Calculated properties

With r2SCAN+rVV10, we obtain for Rb$_{2}$NaNp$_{3}$S$_{8}$ (Pc, monoclinic) an electron DOS mass m$_{de}$ of 4.5 mₑ, a conduction band effective density of states N$_{c}$ at 300 K of 2.4e+20 cm^-3, an energy offset of the next same-spin conduction band of 0.00 eV, an energy separation to the opposite-spin conduction band minimum of 1.04 eV, a hole effective mass of 8.0 mₑ and a hole density-of-states effective mass of 4.8 mₑ.